pyrochroite (Mn(OH)2) (space group P-3m1) | DFT-PBE | magnetic moment 0.00 μB per formula unit
orthorhombic CoNiSi (space group #62) | DFT (r2SCAN) (remark: the magnetic order is undecided) | magnetic moment 0.00 μB per formula unit
Re2Al3Si (space group P4mm) | DFT-PBEsol | magnetic moment 0.00 μB per formula unit
L21 FeCo2Ge | DFT-PBEsol | total spin moment 5.38 μB per formula unit
hexagonal K3P (space group #194) | LAK | net moment per formula unit 0.00 μB
PbBi8Si7O28 (space group Cm) | DFT (r2SCAN) | net moment 0.00 μB/formula unit
CsRbMnHgF6 (space group I-4m2) | PBE+U (remark: another spin order may be lower) | total magnetic moment 5.0 μB/formula unit
monoclinic Co7Pt3 (space group #12) | DFT (r2SCAN) | net moment 15.03 μB/formula unit
tetragonal MnAgGa2 (space group #123) | DFT-PBEsol (remark: other calculations of this phase find no net moment) | magnetic moment 2.16 μB per formula unit
A15 V3Ga (space group Pm-3n) | LAK (remark: in its own antiferromagnetic order) | magnetic moment 0.00 μB per formula unit
rhombohedral MgLa2FeS6 (space group #148) | DFT-PBEsol (remark: another spin order may be lower) | net moment 1.82 μB/formula unit
hexagonal Rb2ThF6 (space group #189) | r²SCAN+rVV10 | total magnetic moment 0.00 μB per formula unit
rhombohedral Ba3NiO4 (space group #167) | DFT (r2SCAN) (remark: the magnetic order is undecided) | magnetic moment per formula unit 2.0 μB
rhombohedral K3SbS3 (space group #160) | DFT (r2SCAN) | magnetic moment 0.00 μB per formula unit
TaV3S4Se4 (space group P3m1) | rVV10+SOC (remark: another spin order may be lower) | net magnetic moment 2.84 μB per formula unit
Nb3MnFe4Sb4 (space group P-43m) | DFT (r2SCAN) | net magnetic moment 0.00 μB per formula unit
Heusler Ni2MnSb | AM05 | magnetic moment 3.9 μB/formula unit
triclinic FeV2O5 (space group #2) | r²SCAN+U | net magnetic moment 2.0 μB per formula unit
orthorhombic Li5GeN3 (space group #44) | r²SCAN+rVV10 | net magnetisation 0.00 μB per formula unit
monoclinic Cu8In7VSe8S8 (space group #5) | r²SCANh | total magnetic moment per formula unit 2.00 μB
AgAs2 (space group C2/c) | DFT (r2SCAN) | total magnetic moment 0.00 μB/formula unit
FrPu2F8 (space group C2/m) | r²SCAN+U | net magnetic moment per f.u. 9.00 μ_B
monoclinic Ca3PbS4 (space group #12) | DFT (r2SCAN) | magnetic moment 0.00 μB/formula unit
rhombohedral PbAs2Te4 (space group #166) | r²SCAN+rVV10 | total spin moment per formula unit 0.00 μB
rhombohedral Ba3UVS6 (space group #167) | r²SCAN+rVV10 | total magnetic moment 0.00 μB/formula unit
orthorhombic KCuO2 (space group #63) | DFT (r2SCAN) | net magnetisation 0.00 μB per formula unit
tetragonal Cd2SiS4 (space group #82) | r²SCAN+rVV10 | magnetic moment 0.00 μB per formula unit
tetragonal Al2SiTe (space group #122) | DFT (r2SCAN) | total magnetic moment per formula unit 0.00 μB
SrReRhSi2 (space group P4/nmm) | DFT (r2SCAN) | magnetic moment 0.00 μB/formula unit
orthorhombic NbMnP (space group #62) | DFT-PBE (remark: other calculations of this phase find no net moment) | magnetic moment 1.06 μB per formula unit
tetragonal YCr2Si2C (space group #123) | DFT (r2SCAN) | total magnetic moment 0.00 μB per formula unit
orthorhombic Tl2AgCuCl5 (space group #36) | r²SCAN+U+rVV10 | total magnetic moment 0.00 μB per formula unit